According to r2SCAN, La₃Ir intermetallic (Pnma) has an isochoric heat capacity (50 K) of 68.0 J/(mol K), an isochoric heat capacity (100 K) of 89.6 J/(mol K), an isochoric heat capacity (200 K) of 97.2 J/(mol K), an isochoric heat capacity (298 K) of 98.4 J/(mol K), an isochoric heat capacity (600 K) of 99.6 J/(mol K) and an isochoric heat capacity (1000 K) of 99.6 J/(mol K).
At the PBEsol+DMFT level, CoNi5 (Cmmm) shows an electronic heat capacity coefficient γ of 144.72 mJ/(mol K²).
According to r2SCAN, Cu3TaTeSe3 (R3m) has an isochoric heat capacity (50 K) of 72.0 J/(mol K), an isochoric heat capacity (100 K) of 138.4 J/(mol K), an isochoric heat capacity (200 K) of 180.0 J/(mol K), an isochoric heat capacity (298 K) of 190.4 J/(mol K), an isochoric heat capacity (600 K) of 196.8 J/(mol K) and an isochoric heat capacity (1000 K) of 198.4 J/(mol K).
At the r2SCAN level, VAuAl intermetallic (P4/nmm) shows an energy above hull of 67 meV/atom, a cohesive energy of 4.23 eV/atom, a states at Fermi level of 0.48 per eV per atom, an unenhanced Sommerfeld coefficient of 3.39 mJ/(mol K²) and a density of 9.92 g/cm³.